Simulation summary

Q: What does r2SCAN give for Ta5Nb3N8 (Amm2)?
A: The mean bond length at the Ta site for 6-fold coordination is 2.207 Å.